Computed values

- alpha-trisilicon tetranitride in P31c, interstitial As (As_i): r2SCAN with HSE06 band edges (remark: further charges may be stable) transition level above valence band (0/-1) 3.53 eV, transition level below conduction band (0/-1) 2.60 eV, transition level above valence band (-1/-2) 4.95 eV, transition level below conduction band (-1/-2) 1.18 eV, transition level above valence band (-2/-3) 5.23 eV, transition level below conduction band (-2/-3) 0.90 eV